Computed values

Formula & Symmetry & Method & Result \\
\hline
BaHg2Tl2 & P42/mnm & r²SCAN & EFG tensor eigenvalue Vzz for Ba 2.79 ×10²¹ V/m²; EFG asymmetry (Ba) 0.20; Ba quadrupolar coupling constant CQ (absolute value) 15.9 MHz; Ba NQR frequency ν_NQR (highest line) 8.03 MHz; EFG tensor eigenvalue Vzz for Tl -15.9 ×10²¹ V/m² \\
Y3CoZn & P-1 & r²SCAN & EFG tensor eigenvalue Vzz for Co -2.05 ×10²¹ V/m²; EFG asymmetry (Co) 0.64; Co quadrupolar coupling constant CQ (absolute value) 20.8 MHz; Co NQR frequency ν_NQR (highest line) 4.26 MHz; EFG tensor eigenvalue Vzz for Zn 2.71 ×10²¹ V/m²; EFG asymmetry (Zn) 0.63 \\
La4CN & P2/m & r2SCAN+rVV10 & EFG tensor eigenvalue Vzz for C 0.26 ×10²¹ V/m²; EFG asymmetry (C) 0.13; EFG tensor eigenvalue Vzz for N -0.40 ×10²¹ V/m²; EFG asymmetry (N) 0.51; N quadrupolar coupling constant CQ (absolute value) 0.199 MHz; N NQR frequency ν_NQR (highest line) 0.175 MHz \\
TlIn2F7 & Cmmm & r²SCAN & EFG tensor eigenvalue Vzz for Tl -6.61 ×10²¹ V/m²; EFG asymmetry (Tl) 0.75; EFG tensor eigenvalue Vzz for In 2.58 ×10²¹ V/m²; EFG asymmetry (In) 0.86; In quadrupolar coupling constant CQ (absolute value) 48.1 MHz; In NQR frequency ν_NQR (highest line) 7.51 MHz \\
Ba2CdPuS5 & Cmc21 & r2SCAN+rVV10 & EFG tensor eigenvalue Vzz for Cd 15.6 ×10²¹ V/m²; EFG asymmetry (Cd) 0.51 \\
AgRhSe2 & P63/mmc & r²SCAN & EFG tensor eigenvalue Vzz for Ag -18.7 ×10²¹ V/m²; EFG asymmetry (Ag) 0.00; EFG tensor eigenvalue Vzz for Rh 5.11 ×10²¹ V/m²; EFG asymmetry (Rh) 0.00; EFG tensor eigenvalue Vzz for Se 4.76 ×10²¹ V/m²; EFG asymmetry (Se) 0.00 \\
Ti3FeAl3Ge2 & P-62m & r²SCAN & EFG tensor eigenvalue Vzz for Al -2.28 ×10²¹ V/m²; EFG asymmetry (Al) 0.11; Al quadrupolar coupling constant CQ (absolute value) 8.08 MHz; Al NQR frequency ν_NQR (highest line) 2.42 MHz; EFG tensor eigenvalue Vzz for Ge -2.60 ×10²¹ V/m²; EFG asymmetry (Ge) 0.00 \\
BaCuScSeS2 & Cmcm & r²SCAN & EFG tensor eigenvalue Vzz for Se -4.54 ×10²¹ V/m²; EFG asymmetry (Se) 0.38; EFG tensor eigenvalue Vzz for S 3.03 ×10²¹ V/m²; EFG asymmetry (S) 0.57; S quadrupolar coupling constant CQ (absolute value) 5.08 MHz; S NQR frequency ν_NQR (highest line) 2.67 MHz \\
BaSr2LaRh & P4/mmm & r²SCAN & EFG tensor eigenvalue Vzz for Sr -9.12 ×10²¹ V/m²; EFG asymmetry (Sr) 0.15; Sr quadrupolar coupling constant CQ (absolute value) 67.3 MHz; Sr NQR frequency ν_NQR (highest line) 11.2 MHz; EFG tensor eigenvalue Vzz for La -4.01 ×10²¹ V/m² \\
SrMgO2 & Pnma & r²SCAN & EFG tensor eigenvalue Vzz for Sr 1.54 ×10²¹ V/m²; EFG asymmetry (Sr) 0.46; Sr quadrupolar coupling constant CQ (absolute value) 11.4 MHz; Sr NQR frequency ν_NQR (highest line) 1.86 MHz; EFG tensor eigenvalue Vzz for Mg 1.43 ×10²¹ V/m²; EFG asymmetry (Mg) 0.34 \\
K2SnBr6 & P4/mnc & r2SCAN+rVV10 & EFG tensor eigenvalue Vzz for K 1.13 ×10²¹ V/m²; EFG asymmetry (K) 0.36; K quadrupolar coupling constant CQ (absolute value) 1.65 MHz; K NQR frequency ν_NQR (highest line) 0.840 MHz; EFG tensor eigenvalue Vzz for Sn 1.98 ×10²¹ V/m²; EFG asymmetry (Sn) 0.00 \\
Rb2BiAuCl6 & P1 & r2SCAN+rVV10 & EFG tensor eigenvalue Vzz for Bi 5.35 ×10²¹ V/m²; Bi quadrupolar coupling constant CQ (absolute value) 54.6 MHz; Bi NQR frequency ν_NQR (highest line) 8.84 MHz \\